Computed values

FeAg (P4/mmm), double counting: fixed, bands: r2scan, kelvin: 600, wavelength: 5000 | r2SCAN+DMFT at 600 K with a fixed double counting | paramagnetic gap from the DMFT optics calculation 0.0 eV | R(5000 nm) from DMFT 84 % | α_DMFT(λ = 5000 nm) 28.1 per μm | DMFT optical conductivity integrated up to 0.5 eV, normalized to the band-structure value 59 % | share of incident solar energy absorbed by a flat surface in DMFT 31 % | visible light transmittance of a 10 nm metal film (DMFT) 24 %
Fe₃GaAsTe₃ (P3̄m1), double counting: fixed, bands: r2scan, kelvin: 600, wavelength: 5000 | r2SCAN+DMFT at 600 K with no U on the anions and a fixed double counting | paramagnetic gap from the DMFT optics calculation 0.0 eV | R(5000 nm) from DMFT 71 % | α_DMFT(λ = 5000 nm) 15.7 per μm | DMFT optical conductivity integrated up to 0.5 eV, normalized to the band-structure value 77 % | share of incident solar energy absorbed by a flat surface in DMFT 57 % | visible light transmittance of a 10 nm metal film (DMFT) 41 %